DFT results

SrAgO2 (P4/mmm), Mn-for-Ag substitution (Mn_Ag), 1 of 8 replaced; HSE; spin polarisation near the Fermi level -2.52 %; net spin moment of the cell 3.63 μB; largest spin moment on one atom 3.355 μB
VW3Se6Te2 (P-6m2); mBEEF; spin polarisation near the Fermi level -44.15 %; largest spin moment on one atom 1.103 μB
Zr5MnSb3 (P6_3/mcm), Ti-for-Zr substitution (Ti_Zr) (8-fold site), 1 of 20 replaced; GGA-PBEsol (remark: doubtful: the cells may be in different spin or electronic states, so their differences needn't come from the stated change); spin polarisation near the Fermi level -0.03 %; net spin moment of the cell 3.928 μB; largest spin moment on one atom 2.661 μB
CrCo3 (Pm-3m); GGA-PBEsol; spin polarisation near the Fermi level -29.70 %; shear modulus (Hill average) 166.3 GPa; Young's modulus (Hill average) 390.0 GPa; elastic constant C11 343.3 GPa; elastic constant C12 125.7 GPa; elastic constant C44 221.1 GPa
Cr2Ga2Se5 (P-3m1); DFT-LDA (remark: doubtful); spin polarisation near the Fermi level 49.29 %
ordered CoGa0.8Al0.2(101) slab (P4/mmm), 11.1 Å thick film; DFT-LDA (remark: doubtful); spin polarisation near the Fermi level -30.46 %
Co6CuNi5 (Immm); GGA-PBEsol; spin polarisation near the Fermi level -70.22 %; largest spin moment on one atom 1.662 μB
V4Pd5, (001)-oriented film, thickness of about 7 Å, with substitution of the outermost Pd by Ni; r²SCAN; spin polarisation near the Fermi level 2.90 %; largest spin moment on one atom 2.111 μB